Calculated properties

r2SCAN+rVV10 predicts that PmCl3 (P63/mmc) has an energy separation between the two highest valence bands of 0.50 eV.

r2SCAN+rVV10 predicts that Fm-3m Rh2P(100) on F-43m ZnTe(100) has a minimum interfacial distance of 2.48 Å and an interface dipole barrier of -1.28 eV.

DFT-HSE06 gives Si on Sc's site in cubic Sc2O3 (Ia-3) (remark: shallow levels aren't counted) a highest stable charge state of 1 e and a q_min (most negative stable charge) of -1 e.

DFT-HSE06 predicts that O_i in Cd2B2O5 (P-1) has an ε(1+/0) − Ev of 0.83 eV, an Ec − ε(1+/0) of 3.52 eV, an ε(0/2-) − Ev of 1.96 eV and an Ec − ε(0/2-) of 2.40 eV.

DFT-HSE06 predicts that SnTe2S6 (C2/m) has a calculated lowest direct bandgap of 1.49 eV, a calculated SOC-corrected band gap of 1.13 eV and a calculated SOC-corrected minimum direct gap of 1.42 eV.

DFT-r2SCAN gives MgHfZr2 (R3m) a DOS at EF with SOC of 1.12 per eV per atom and a binding energy per atom relative to free atoms (SOC included) of 4.66 eV per atom.

r2SCAN+rVV10 gives P63/mmc C(0001) on Pnnm In4Se3(010) a minimum interfacial distance of 3.43 Å and an interface dipole barrier of -0.351 eV.

SevenNet-0 (machine-learned potential) gives ScNiSi3 (Cmmm) a volume of 15.3 Å³ per atom.

DFT-r2SCAN gives La2Ni (C2/m) an elastic tensor component C11 of 42.5 GPa, an elastic tensor component C12 of 24.2 GPa, an elastic tensor component C13 of 18.5 GPa, an elastic tensor component C22 of 68.4 GPa, an elastic tensor component C23 of 29.7 GPa and an elastic tensor component C33 of 51.9 GPa.

DFT-r2SCAN predicts that LaInO3(10-10) (P63cm) (O termination above LaInO, O and LaInO3, from the bulk band edges) has an E_vac − E_CBM of 2.74 eV.

r2SCAN+U predicts that CuCoCrO4 (P4122) has an effective mass of electrons in the (001) plane of 0.73 m0 and an electron mass parallel to the c-axis of 1.6 m0.

DFT-r2SCAN predicts that Rb2AcF6 (Immm) has a first-neighbor distance r(Ac–F) of 2.40 Å and a first-neighbor distance r(Rb–F) of 2.83 Å.

r2SCAN+rVV10 gives BaSnSiSe4 (P21/m) a D_calc of 4.98 g cm⁻³.

DFT-r2SCAN predicts that Y2Cu3Zn (Cm) has a mean Bader charge on yttrium atoms of 1.62 e, a mean Bader charge on copper atoms of -0.86 e and a mean Bader charge on zinc atoms of -0.66 e.

DFT-r2SCAN gives MnNi2Cu (I-4m2) a bare conduction-electron plasma energy Ep of 3.80 eV, an unscreened plasma energy (minimum over polarisation directions) of 3.00 eV, a lowest-energy plasmon of 11.15 eV, a LSPR quality factor −ε′/ε″ (λ = 633 nm) of 0.31, a fraction of incident sunlight absorbed by an opaque specimen of 35 % and a visible light transmission (VLT) through a 10 nm film of 18 %.

r2SCAN+rVV10 gives Ba2Bi2O2S3(010) (C2/m) (S (out of Ba2Bi2O2S3) termination above Ba2Bi2O2S2 (out of Ba2Bi2O2S3) and Ba2Bi2O2S3, from the bulk band edges) a surface ionisation energy of 4.92 eV.